DFT results

Co3MoNb3Ru5 (Pmm2) by DFT (PBE) → conventional cell volume (Z = 1) 169.1 Å³, volume per atom 14.09 Å³
NbRe5 (Cmmm) by PET-OMAD-S (machine-learned potential) → unit-cell volume 180.9 Å³, number of formula units Z 2, volume per atom 15.08 Å³
Ba2S4Sn (Ama2) by r2SCAN+SOC → unit-cell volume 859.9 Å³, number of formula units Z 4
AlN (F-43m) by r2SCAN meta-GGA → volume of the unit cell 83.29 Å³, number of atoms in the cell 8
Cu3Zn (R-3m) by DFT (PBEsol) → unit cell volume (hexagonal axes, Z = 3) 140.7 Å³
BaMgGa3 (I-4m2) by OFR2 → unit cell volume (Z = 2) 228.6 Å³, volume per atom 22.86 Å³
Ba4Ga6O13 (Iba2) by HSE06 hybrid DFT → cell volume V 1458 Å³, number of atoms in the cell 92
Fe3O8SbZn2 (R-3m) by optPBE-vdW → volume of the unit cell (hexagonal axes) 490.7 Å³, number of formula units Z 3
NbS8Sn2Ti (P3m1) by DFT-LDA → volume of the unit cell (12 atoms) 238.3 Å³
potassium hexafluorophosphate (R-3) by r2SCAN+rVV10 → cell volume (hexagonal axes, Z = 3) 297.1 Å³, volume per atom 12.38 Å³
AlInN4ScY (P2/m) by r2SCAN meta-GGA → cell volume V 93.75 Å³, number of formula units Z 1, volume per atom 11.72 Å³
Ag3AuSe2 (R-3c) by PBEsol+D3(BJ) → volume of the conventional unit cell (hexagonal axes) 729.5 Å³, number of formula units Z 6, volume per atom 20.26 Å³